Calculated properties

At the DFT-r2SCAN level, Bi$_4$Ce$_3$Pd$_3$ [I$\bar{4}$3d, No. 220] (remark: the magnetic order is undecided) shows a total spin moment of 0.00 μB per formula unit. According to PBE+U, Ba$_2$CoO$_6$V [P$\bar{3}$m1, No. 164] has a total spin moment of 0.00 μB per formula unit. At the DFT-r2SCAN level, VCo2Sn [Fm-3m] shows a total spin moment of 3.0 μB per formula unit. According to r²SCAN+rVV10, Br$_9$Cd$_2$Cs$_3$Pu [P$\bar{3}$m1, No. 164] has a total spin moment of 0.00 μB per formula unit. At the DFT-PBE level, BeGePt [F$\bar{4}$3m, No. 216] shows a total spin moment of 0.00 μB per formula unit. According to DFT-r2SCAN, CeOs4B4 [P42/n] has a total spin moment of 0.00 μB per formula unit. At the r²SCAN+U+rVV10 level, Br$_6$Fr$_2$W [Fm$\bar{3}$m, No. 225] shows a total spin moment of 0.00 μB per formula unit. According to RPBE, CrHf$_2$N$_3$ [P$\bar{3}$m1, No. 164] (remark: another spin order may be lower) has a total spin moment of 2.02 μB per formula unit. At the PBE+U level, F$_2$K$_2$O$_5$V$_2$ [C2/c, No. 15] shows a total spin moment of 0.00 μB per formula unit. According to r²SCAN+rVV10, GeTe (germanium(II) telluride) [R$\bar{3}$m, No. 166] has a total spin moment of 0.00 μB per formula unit. According to DFT-r2SCAN, CaMg$_2$Y [P4/mmm, No. 123] has a total spin moment of 0.33 μB per formula unit. At the r²SCAN+rVV10 level, ClNTa [R$\bar{3}$m, No. 166] shows a total spin moment of 0.00 μB per formula unit. At the DFT (LDA) level, AgFeP [P$\bar{6}$2m, No. 189] (remark: another spin order may be lower) shows a total spin moment of 2.60 μB per formula unit. According to DFT-HSE06, CuF$_6$Tl$_2$ [I$\bar{4}$m2, No. 119] has a total spin moment of 0.00 μB per formula unit. At the DFT-r2SCAN level, AgFeS$_2$ (silver iron disulfide) [P1, No. 1] shows a total spin moment of 1.0 μB per formula unit. According to r²SCAN+rVV10, ZrTi2S6 [R-3] has a total spin moment of 0.00 μB per formula unit. At the DFT-HSE06 level, FePtO3 [Cmmm] (remark: another spin order may be lower) shows a total spin moment of 3.0 μB per formula unit. According to r²SCANh, Y3AcBi8Ta4O28 [P2/m] has a total spin moment of 0.00 μB per formula unit. According to DFT-r2SCAN, CaO$_6$S$_2$ [P2$_1$/c, No. 14] has a total spin moment of 0.00 μB per formula unit. At the DFT (LDA) level, CuNi$_3$Pt$_4$ [P4/mmm, No. 123] (remark: another spin order may be lower) shows a total spin moment of 2.91 μB per formula unit. According to r²SCAN+U, BaUCl6 [R-3] has a total spin moment of 2.0 μB per formula unit. At the DFT-r2SCAN level, F$_6$NaRb$_2$Zr [I4/mmm, No. 139] (remark: the magnetic order is undecided) shows a total spin moment of 1.0 μB per formula unit. According to DFT-r2SCAN, MnAl2Te4 [I-4] has a total spin moment of 0.00 μB per formula unit. According to DFT-r2SCAN, Ni$_2$PbZr$_2$ [Cmmm, No. 65] has a total spin moment of 0.00 μB per formula unit. According to DFT-r2SCAN, AlAu$_4$Ti$_3$ [I4/mmm, No. 139] has a total spin moment of 2.23 μB per formula unit. According to DFT-PBEsol, O$_8$RuV$_3$ [Pmmm, No. 47] has a total spin moment of 0.47 μB per formula unit. At the DFT-r2SCAN level, AlNaSi [P4/nmm, No. 129] shows a total spin moment of 0.00 μB per formula unit. According to DFT-r2SCAN, CuMnSe$_4$SnZn [C2, No. 5] (remark: another spin order may be lower) has a total spin moment of 4.18 μB per formula unit. At the r²SCAN+rVV10 level, Cd$_2$F$_5$H$_4$N [Pmmn, No. 59] shows a total spin moment of 0.00 μB per formula unit. According to r²SCAN+D4, BiFS [R$\bar{3}$m, No. 166] has a total spin moment of 0.00 μB per formula unit. At the vdW-DF-cx level, ILaOs [P$\bar{3}$m1, No. 164] shows a total spin moment of 0.00 μB per formula unit. According to r²SCAN+rVV10, Ca4SiAs [P4/mmm] has a total spin moment of 0.00 μB per formula unit.